Computed values

r²SCAN+U run on CoGe2LiO6 [P1, triclinic] finished: net moment per formula unit = 0.00 μB
r²SCAN run on Ni2P4Zr9 [P4/mbm, tetragonal] finished: total spin moment per formula unit = 0.00 μB
r²SCAN run on CoRh3Ti4 [P4/mmm, tetragonal] finished: net magnetic moment = 0.71 μB per formula unit
r²SCAN run on C2CeTa [Pnma, orthorhombic] finished: total magnetic moment per formula unit = 0.00 μB
GGA-PBEsol run on BeMgMn2Te4 [Cm, monoclinic] finished: magnetic moment = 0.00 μB/formula unit
r²SCAN run on Co2Cu3PdSn2 [Fmmm, orthorhombic] (remark: doubtful; another spin order may be lower) finished: net moment = 3.11 μB/formula unit
r²SCAN run on K2O4Rb2Ru [C2/m, monoclinic] (remark: the magnetic order is undecided) finished: total spin moment = 0.00 μB per formula unit
r²SCAN run on LiAsO3 [C2/c] finished: total spin moment = 0.00 μB/formula unit
r²SCAN run on NaC6 [Immm] finished: total magnetic moment = 0.00 μB/formula unit
GGA-PBEsol run on Al2Mg5Ti [C222, orthorhombic] (remark: another spin order may be lower) finished: total spin moment = 0.96 μB per formula unit
r²SCAN-L run on Co2FePd [P4/mmm, tetragonal] finished: net moment = 6.51 μB/formula unit
HSE run on CaGeO3 wollastonite [P-1] finished: magnetic moment per formula unit = 0.00 μB
HSE run on FeMn3Ni2 [P4/mmm, tetragonal] (remark: another spin order may be lower) finished: M_tot = 13.00 μB per formula unit
r²SCAN run on BaGa4O7 [C2/c] finished: net magnetic moment = 0.00 μB/formula unit
r²SCAN+rVV10 run on KCa2YTe4 [Cmmm] finished: net moment = 0.00 μB/formula unit
r²SCAN+U+rVV10 run on Cl4TiV [P2/m, monoclinic] finished: total magnetic moment = 0.00 μB per formula unit
r²SCAN+U run on Mn7Fe16O32 [P-1] finished: total magnetic moment = 43.00 μB/formula unit
r²SCAN+rVV10 run on PdTeI2 [P-1] finished: net moment = 0.00 μB/formula unit
r²SCAN run on InPd7 [Fm-3m, cubic] finished: total magnetic moment = 0.00 μB/formula unit
r²SCAN run on fluorite-type CrH2 (remark: not the ground state) finished: magnetic moment per formula unit = 3.22 μB
r²SCAN run on Au2P2Th [C2/m, monoclinic] finished: total magnetic moment per formula unit = 0.00 μB
GGA-PBEsol run on Ni7Pd [C2/m, monoclinic] (remark: another spin order may be lower) finished: M_tot = 4.81 μB per formula unit
r²SCAN run on BeCrRu2 [Fm-3m, cubic] finished: total magnetic moment = 0.00 μB per formula unit
PBE+D3(BJ) run on MoReS2Se2 [P3m1] finished: total spin moment = 0.20 μB per formula unit